## Na4Y3ScO8 (R-3m, no. 166)
r2SCAN shifted to the HSE06 gap results
refractive index at long wavelengths: 1.81
electronic permittivity: 3.27
refractive index at 589 nm: 1.84
birefringence at long wavelengths: 0.091
birefringence at 589 nm: 0.097
Abbe number: 42

## Ba3As4 (Fdd2, no. 43)
r2SCAN+rVV10 results
mean Bader charge (Ba): 1.32 e
mean Bader charge (As): -0.99 e